Computed values

Crystal	Symmetry	Theory	Result
antiperovskite TlY₃C	Pm3̄m	PET-OMat-S (machine-learned potential)	volume of the unit cell 119.1 Å³; number of formula units Z 1
HfRhIn	Cmcm	r2SCAN	unit-cell volume (12 atoms) 222.4 Å³; volume per atom 18.53 Å³
CuPt₄CoRu₂	P4/mmm	PBEsol	volume of the conventional unit cell 109.7 Å³; number of formula units Z 1; volume per atom 13.72 Å³
In3Mn2CoO9	Cmc21	PBE+U	cell volume 713.4 Å³; number of formula units Z 4
La₂P	I4₁/amd	r2SCAN+SOC	conventional cell volume 411.2 Å³; number of formula units Z 4; volume per atom 34.26 Å³
RuSi2O7	P21/c	r2SCAN+rVV10	unit cell volume (40 atoms) 554.0 Å³; volume per atom 13.85 Å³
BaZnAg2Ga	I4mm	HSE06	unit cell volume (Z = 2) 240.3 Å³
magnesium metasilicate (MgSiO₃)	Ibam	PET-OMat-S (machine-learned potential)	unit cell volume (40 atoms) 574.9 Å³; volume per atom 14.37 Å³
SnGeSe₂	Cm	rev-vdW-DF2	conventional cell volume 202.1 Å³; number of atoms in the cell 8
GaAl₃Ag₄Te₈	P1	HSE06	unit cell volume 487.3 Å³; number of atoms in the cell 16
HgSr₂Ge	Pm3̄m	r2SCAN	unit cell volume (16 atoms) 476.8 Å³; volume per atom 29.80 Å³
MoHgSr₂O₆	I4/m	r2SCAN+D3(BJ)	unit cell volume 276.8 Å³; number of formula units Z 2; volume per atom 13.84 Å³
Cs4KNiO4	P21/c	r2SCAN+U	volume of the unit cell (40 atoms) 1035 Å³
YLaO₂H₂	P4̄m2	MACE-MPA-0 (machine-learned potential)	volume of the conventional unit cell 161.9 Å³; number of atoms in the cell 12
cubic perovskite GeTiO₃	-	PBEsol	cell volume V (5 atoms) 56.57 Å³; volume per atom 11.31 Å³
Ni₂FeTe₄	C2/m	HSE06	conventional cell volume 276.7 Å³; number of atoms in the cell 14; volume per atom 19.77 Å³